Calculated properties

r²SCAN+rVV10 run on LiIn₂AsSe₂ (I4̄m2) finished: average QTAIM charge of Li = 0.88 e, average QTAIM charge of In = 1.01 e, average QTAIM charge of As = -0.84 e, average QTAIM charge of Se = -1.03 e